First-principles data

Crystal & Symmetry & Method & Result \\
\hline
AlAs & - & GFN1-xTB (tight binding) & volume of the conventional unit cell 173.3 Å³; number of formula units Z 4 \\
Co3Pt2Fe3 & P-4m2, #115 & GGA-PBE & cell volume V 101.1 Å³; number of formula units Z 1 \\
Ca24Hf3NbO32 & P4/mmm & r²SCAN & unit cell volume (60 atoms) 862.8 Å³ \\
Ni2Pt3Co3 & Immm, #71 & GGA-PBEsol & volume of the conventional unit cell 197.5 Å³; number of formula units Z 2 \\
CoTi & P4/nmm, #129 & SevenNet-l3i5 (machine-learned potential) & unit-cell volume 54.52 Å³; number of atoms in the cell 4; volume per atom 13.63 Å³ \\
SrAg2SbAs & P4/nmm & GGA-PBEsol & unit-cell volume (10 atoms) 234.4 Å³ \\
ULiO3 & Cmcm, #63 & r²SCAN & unit cell volume 236.2 Å³; number of atoms in the cell 20 \\
Pb5Si3 & Amm2, #38 & N12 & conventional cell volume (16 atoms) 514.1 Å³; volume per atom 32.13 Å³ \\